Computed values

At the r²SCAN level, trigonal F6TcTl2 (space group P-3m1) shows a root-mean-square displacement of Tl along one axis at 0 K of 0.047 Å, a root-mean-square displacement of Tc along one axis at 0 K of 0.040 Å and a root-mean-square displacement of F along one axis at 0 K of 0.075 Å.

According to r²SCAN, Ag2PdO2 (space group Immm) has a root-mean-square displacement of Ag along one axis at 0 K of 0.047 Å, a root-mean-square displacement of Pd along one axis at 0 K of 0.037 Å and a root-mean-square displacement of O along one axis at 0 K of 0.061 Å.

According to r²SCAN, K3Lu(PO4)2 (space group P21/m) has a root-mean-square displacement of K along one axis at 0 K of 0.060 Å, a root-mean-square displacement of Lu along one axis at 0 K of 0.031 Å, a root-mean-square displacement of P along one axis at 0 K of 0.041 Å and a root-mean-square displacement of O along one axis at 0 K of 0.063 Å.

At the r²SCAN level, bertrandite Be4H2O9Si2 shows a root-mean-square displacement of Be along one axis at 0 K of 0.058 Å, a root-mean-square displacement of H along one axis at 0 K of 0.139 Å, a root-mean-square displacement of Si along one axis at 0 K of 0.039 Å and a root-mean-square displacement of O along one axis at 0 K of 0.054 Å.